| Formula | Symmetry | Functional | Remark | Energy relative to the P-62m structure [meV/atom] |
|---|---|---|---|---|
| ZrIrSi | P21/m | TM | doubtful: it includes the strain energy of another functional's geometry | 3.80 |